Computed values

| formula | space group | functional | result |
|---|---|---|---|
| GdMgB₅O₁₀ | P2₁/c | r2SCAN | occupation n_2p per O atom 4.9; VBM-referenced center of mass of the occupied O 2p partial DOS -2.93 eV |
| LaGdCu₂O₄ | P3̄m1 | r2SCAN | occupation n_4f per Gd atom 7.1; VBM-referenced center of mass of the occupied Gd 4f partial DOS -3.54 eV; occupation n_3d per Cu atom 9.5; VBM-referenced center of mass of the occupied Cu 3d partial DOS -1.04 eV; occupation n_2p per O atom 4.9; VBM-referenced center of mass of the occupied O 2p partial DOS -3.29 eV |